Simulation summary

With r2SCAN meta-GGA, we obtain for monoclinic Sn2Zn4Sr3 in #12 an elastic constant (C46) of -5.8 GPa.

With r2SCAN meta-GGA, we obtain for monoclinic Be2MgS3 in #9 an elastic constant (C44) of 43.3 GPa, an elastic constant (C55) of 35.2 GPa, an elastic constant (C66) of 47.1 GPa, an elastic constant (C15) of 15.7 GPa, an elastic constant (C25) of -11.6 GPa and an elastic constant (C35) of -0.9 GPa.